First-principles data

| compound | symmetry | theory | closest Pd–Au contact distance [angstrom] | closest Pt–Au contact distance [angstrom] | closest Ba–Au contact distance [angstrom] |
|---|---|---|---|---|---|
| Ba2PdPtAu6 | C2/m | r²SCAN | 2.68 | 2.69 | 3.25 |